r2SCAN+rVV10 run on MoLiNS [Cm] finished: density = 5.26 g/cm³, crystal binding energy relative to isolated atoms = 4.82 eV/atom